Calculated properties

- KLiBi<sub>2</sub>O<sub>6</sub> in #162: HSE06+D3 total magnetic moment per formula unit 0.00 μB